Task: estimate the r2SCAN+rVV10 shifted to the HSE06 gap result for C11H15N3O7 (P-1).
Answer: n(589 nm) at 27° from the a axis 1.51, n(589 nm) at 58° from c 1.96 and n (λ = 589 nm, E at 30° to b) 2.10

Task: estimate the r2SCAN shifted to the HSE06 gap with spin–orbit coupling result for BiTlBr4 (C2/c).
Answer: refractive index n for 589 nm light polarised almost normal to the a–b plane 2.41, n(589 nm) at 6° from the a axis 2.45 and n (E ∥ b, λ = 589 nm) 2.56

Task: estimate the r2SCAN shifted to the HSE06 gap result for SrAlO4B (Pccn).
Answer: na(589 nm) 1.60, n (E ∥ b, λ = 589 nm) 1.57 and refractive index along the c axis at 589 nm 1.61

Task: estimate the r2SCAN+rVV10 shifted to the HSE06 gap result for SnSe (Cmcm).
Answer: na(589 nm) 3.10, n (E ∥ b, λ = 589 nm) 3.14 and refractive index along the c axis at 589 nm 5.86
Experimentally, SnSe (Pnma) has a refractive index of 3.8 (at 589 nm).

Q: What does r2SCAN+U shifted to the HSE06 gap give for NaCo2AlF8 (P2/m)?
A: The n(589 nm) at 15° from the a axis is 1.44, the n(589 nm) at 16° from c is 1.45 and the n (E ∥ b, λ = 589 nm) is 1.48.

Task: estimate the r2SCAN shifted to the HSE06 gap result for CaCuGeO4·H2O (P21/c).
Answer: n(589 nm) at 28° from the a axis 1.74, n (E ∥ b, λ = 589 nm) 1.75 and n(589 nm) at 41° from c 1.79

Task: estimate the r2SCAN+rVV10 shifted to the HSE06 gap result for Ge2SeI2 (R-3m).
Answer: ordinary-ray index of refraction at a wavelength of 589 nm 5.08 and refractive index along the c axis at 589 nm 4.25

Q: What does r2SCAN+rVV10 shifted to the HSE06 gap give for HgKAsCl6 (P312)?
A: The ordinary-ray index of refraction at a wavelength of 589 nm is 2.05 and the refractive index along the c axis at 589 nm is 2.00.

Q: What does r2SCAN shifted to the HSE06 gap give for CsCuS2O8 (P-1)?
A: The n (λ = 589 nm, E at 57° to b) is 1.66, the n(589 nm) at 39° from the a axis is 2.80 and the n (λ = 589 nm, E at 35° to b) is 3.25.

Task: estimate the r2SCAN+U+rVV10 shifted to the HSE06 gap result for FeAs4F18 (P21/c).
Answer: n(589 nm) at 15° from the a axis 1.51, n (E ∥ b, λ = 589 nm) 1.51 and n(589 nm) at 59° from c 1.53

Q: What does r2SCAN+rVV10 shifted to the HSE06 gap give for Ag3OsF8 (P2)?
A: The n(589 nm) at 29° from the a axis is 1.87, the n(589 nm) at 48° from c is 2.14 and the n (E ∥ b, λ = 589 nm) is 2.39.

Q: What does r2SCAN+rVV10 shifted to the HSE06 gap give for C7H14N4O3 (P-1)?
A: The n(589 nm) at 43° from c is 1.49, the n(589 nm) at 27° from the a axis is 1.81 and the n (λ = 589 nm, E at 44° to b) is 1.82.